formula  symmetry  method  result
monoclinic palladium aluminum silicide (Pd8AlSi2)  C2/m, no. 12  DFT (r2SCAN)  convex hull distance ΔE_hull 46 meV/atom; E_coh per atom 4.78 eV per atom; DOS at the Fermi level 0.39 per eV per atom; bare electronic specific heat coefficient γ 10.0 mJ/(mol K²); mass density 9.72 g/cc
monoclinic EuCmZrVO6  Cm, no. 8  r2SCAN+U  convex hull distance ΔE_hull 35 meV/atom; DOS at the Fermi level 0.21 per eV per atom; bare electronic specific heat coefficient γ 0.60 ×10⁻⁴ k_B/K per atom; mass density 8.26 g/cc; net magnetic moment 2 μB per formula unit; ΔEf with SOC -3.356 eV per atom
ScMg2Pd3  P4/mmm  DFT (r2SCAN)  convex hull distance ΔE_hull 3 meV/atom; E_coh per atom 4.08 eV per atom; DOS at the Fermi level 0.46 per eV per atom; bare electronic specific heat coefficient γ 6.54 mJ/(mol K²); mass density 6.93 g/cc
tetragonal Ca6As2ON  P4/mmm, no. 123  DFT (r2SCAN)  convex hull distance ΔE_hull 102 meV/atom; E_coh per atom 4.14 eV per atom; DOS at the Fermi level 0.27 per eV per atom; bare electronic specific heat coefficient γ 6.3 mJ/(mol K²); mass density 3.35 g/cc
tetragonal Fe2IrGa intermetallic  P4/mmm, no. 123  DFT (r2SCAN)  convex hull distance ΔE_hull 36 meV/atom; E_coh per atom 5.07 eV per atom; DOS at the Fermi level 0.48 per eV per atom; bare electronic specific heat coefficient γ 4.48 mJ/(mol K²); mass density 11.79 g/cc; ΔEf with SOC -0.240 eV per atom
PdPt2Zn  P4/mmm  DFT (r2SCAN)  convex hull distance ΔE_hull 25 meV/atom; E_coh per atom 4.58 eV per atom; DOS at the Fermi level 0.65 per eV per atom; bare electronic specific heat coefficient γ 6.08 mJ/(mol K²); mass density 15.94 g/cc; ΔEf with SOC -0.327 eV per atom
tetragonal strontium nickel ruthenium phosphide (SrNiRuP2)  I-4m2, no. 119  DFT (r2SCAN)  convex hull distance ΔE_hull 44 meV/atom; E_coh per atom 4.82 eV per atom; DOS at the Fermi level 0.56 per eV per atom; bare electronic specific heat coefficient γ 6.55 mJ/(mol K²); mass density 5.80 g/cc
orthorhombic HfZrCo intermetallic  Fmmm, no. 69  DFT (r2SCAN)  convex hull distance ΔE_hull 87 meV/atom; E_coh per atom 5.78 eV per atom; DOS at the Fermi level 0.74 per eV per atom; bare electronic specific heat coefficient γ 5.22 mJ/(mol K²); mass density 9.96 g/cc; ΔEf with SOC -0.193 eV per atom
Ba3SiP3  Cmce  r2SCAN+rVV10  convex hull distance ΔE_hull 118 meV/atom; E_coh per atom 4.22 eV per atom; DOS at the Fermi level 0.51 per eV per atom; bare electronic specific heat coefficient γ 8.47 mJ/(mol K²); mass density 4.32 g/cc
monoclinic scandium gallium sulfide (Sc4Ga2S)  C2/m, no. 12  DFT (r2SCAN)  convex hull distance ΔE_hull 58 meV/atom; E_coh per atom 4.54 eV per atom; DOS at the Fermi level 0.74 per eV per atom; bare electronic specific heat coefficient γ 12.25 mJ/(mol K²); mass density 4.19 g/cc
NiMnTeS  R3m  r2SCAN+rVV10  convex hull distance ΔE_hull 126 meV/atom; E_coh per atom 4.02 eV per atom; DOS at the Fermi level 0.41 per eV per atom; bare electronic specific heat coefficient γ 3.88 mJ/(mol K²); mass density 5.52 g/cc; ΔEf with SOC -0.527 eV per atom
monoclinic Ba4SrIr intermetallic  C2/c, no. 15  DFT (r2SCAN)  convex hull distance ΔE_hull 34 meV/atom; E_coh per atom 3.00 eV per atom; DOS at the Fermi level 0.87 per eV per atom; bare electronic specific heat coefficient γ 12.24 mJ/(mol K²); mass density 4.32 g/cc; ΔEf with SOC -0.134 eV per atom
rhombohedral Y4Ag2AuAl intermetallic  R-3m, no. 166  DFT (r2SCAN)  convex hull distance ΔE_hull 9 meV/atom; E_coh per atom 4.17 eV per atom; DOS at the Fermi level 0.66 per eV per atom; bare electronic specific heat coefficient γ 12.40 mJ/(mol K²); mass density 6.98 g/cc; ΔEf with SOC -0.526 eV per atom
rhombohedral Zr3Ni8In intermetallic  R3m, no. 160  DFT (r2SCAN)  convex hull distance ΔE_hull 32 meV/atom; E_coh per atom 5.13 eV per atom; DOS at the Fermi level 0.69 per eV per atom; bare electronic specific heat coefficient γ 19.4 mJ/(mol K²); mass density 8.71 g/cc
tetragonal MnIr6Zn intermetallic  P4/mmm, no. 123  DFT (r2SCAN)  convex hull distance ΔE_hull 101 meV/atom; E_coh per atom 6.03 eV per atom; DOS at the Fermi level 1.03 per eV per atom; bare electronic specific heat coefficient γ 19.36 mJ/(mol K²); mass density 18.91 g/cc; ΔEf with SOC -0.101 eV per atom
tetragonal Mg4Rh3Ag intermetallic  I4/mmm, no. 139  DFT (r2SCAN)  convex hull distance ΔE_hull 0.0 meV/atom; E_coh per atom 3.70 eV per atom; DOS at the Fermi level 0.29 per eV per atom; bare electronic specific heat coefficient γ 5.44 mJ/(mol K²); mass density 6.95 g/cc
orthorhombic CaMg5Rh2 intermetallic  Immm, no. 71  DFT (r2SCAN)  convex hull distance ΔE_hull 58 meV/atom; E_coh per atom 3.00 eV per atom; DOS at the Fermi level 0.41 per eV per atom; bare electronic specific heat coefficient γ 7.68 mJ/(mol K²); mass density 3.60 g/cc
SrMn2P4  I4/mmm  DFT (r2SCAN)  convex hull distance ΔE_hull 154 meV/atom; E_coh per atom 3.72 eV per atom; DOS at the Fermi level 0.33 per eV per atom; bare electronic specific heat coefficient γ 5.46 mJ/(mol K²); mass density 4.24 g/cc
trigonal iron aluminum boride (Fe10Al6B)  P-31m, no. 162  DFT (r2SCAN)  convex hull distance ΔE_hull 122 meV/atom; E_coh per atom 4.50 eV per atom; DOS at the Fermi level 0.54 per eV per atom; bare electronic specific heat coefficient γ 21.6 mJ/(mol K²); mass density 5.84 g/cc
tetragonal MgVNi14 intermetallic  P4/mmm, no. 123  DFT (r2SCAN)  convex hull distance ΔE_hull 39 meV/atom; E_coh per atom 4.52 eV per atom; DOS at the Fermi level 0.96 per eV per atom; bare electronic specific heat coefficient γ 36.2 mJ/(mol K²); mass density 8.55 g/cc
tetragonal silver gold iodide (Ag2AuI4)  P-42m, no. 111  r2SCAN+rVV10  convex hull distance ΔE_hull 86 meV/atom; E_coh per atom 2.38 eV per atom; DOS at the Fermi level 0.85 per eV per atom; bare electronic specific heat coefficient γ 14.07 mJ/(mol K²); mass density 6.35 g/cc; ΔEf with SOC -0.091 eV per atom
tetragonal Ag4Au4Sn intermetallic  I4/mmm, no. 139  DFT (r2SCAN)  convex hull distance ΔE_hull 47 meV/atom; E_coh per atom 3.20 eV per atom; DOS at the Fermi level 0.27 per eV per atom; bare electronic specific heat coefficient γ 5.67 mJ/(mol K²); mass density 13.72 g/cc; ΔEf with SOC -0.035 eV per atom
CrMn2CuN  P-4m2  DFT (r2SCAN)  convex hull distance ΔE_hull 99 meV/atom; E_coh per atom 4.04 eV per atom; DOS at the Fermi level 0.34 per eV per atom; bare electronic specific heat coefficient γ 4.00 mJ/(mol K²); mass density 6.56 g/cc
orthorhombic copper zinc iridium oxide (CuZnIrO4)  Imma, no. 74  DFT (r2SCAN)  convex hull distance ΔE_hull 86 meV/atom; E_coh per atom 4.42 eV per atom; DOS at the Fermi level 0.20 per eV per atom; bare electronic specific heat coefficient γ 3.29 mJ/(mol K²); mass density 8.24 g/cc; ΔEf with SOC -1.028 eV per atom
MgMnRh14  P4/mmm  DFT (r2SCAN)  convex hull distance ΔE_hull 31 meV/atom; E_coh per atom 5.18 eV per atom; DOS at the Fermi level 1.09 per eV per atom; bare electronic specific heat coefficient γ 41.0 mJ/(mol K²); mass density 11.4 g/cc
triclinic palladium chromium telluride (PdCrTe6)  P-1, no. 2  r2SCAN+rVV10  convex hull distance ΔE_hull 108 meV/atom; E_coh per atom 3.07 eV per atom; DOS at the Fermi level 0.39 per eV per atom; bare electronic specific heat coefficient γ 7.36 mJ/(mol K²); mass density 7.11 g/cc; ΔEf with SOC -0.167 eV per atom
Ti3VC2Sb2  P3m1  DFT (r2SCAN)  convex hull distance ΔE_hull 32 meV/atom; E_coh per atom 5.56 eV per atom; DOS at the Fermi level 0.43 per eV per atom; bare electronic specific heat coefficient γ 8.08 mJ/(mol K²); mass density 6.60 g/cc; ΔEf with SOC -0.675 eV per atom
orthorhombic Ti2PdAl intermetallic  Cmmm, no. 65  DFT (r2SCAN)  convex hull distance ΔE_hull 47 meV/atom; E_coh per atom 4.77 eV per atom; DOS at the Fermi level 0.63 per eV per atom; bare electronic specific heat coefficient γ 5.92 mJ/(mol K²); mass density 6.01 g/cc
tetragonal LaTcSiN  P4/nmm, no. 129  DFT (r2SCAN)  convex hull distance ΔE_hull 0.0 meV/atom; E_coh per atom 5.98 eV per atom; DOS at the Fermi level 0.38 per eV per atom; bare electronic specific heat coefficient γ 3.64 mJ/(mol K²); mass density 6.92 g/cc
Y6InAl5  Immm  DFT (r2SCAN)  convex hull distance ΔE_hull 58 meV/atom; E_coh per atom 4.21 eV per atom; DOS at the Fermi level 0.34 per eV per atom; bare electronic specific heat coefficient γ 9.7 mJ/(mol K²); mass density 4.53 g/cc
SrIrV2O8  P-3m1  DFT (r2SCAN)  convex hull distance ΔE_hull 81 meV/atom; E_coh per atom 5.69 eV per atom; DOS at the Fermi level 0.32 per eV per atom; bare electronic specific heat coefficient γ 9.0 mJ/(mol K²); mass density 4.79 g/cc; ΔEf with SOC -2.288 eV per atom
orthorhombic YScPd2Al4 intermetallic  Amm2, no. 38  DFT (r2SCAN)  convex hull distance ΔE_hull 10 meV/atom; E_coh per atom 4.66 eV per atom; DOS at the Fermi level 0.43 per eV per atom; bare electronic specific heat coefficient γ 8.16 mJ/(mol K²); mass density 5.21 g/cc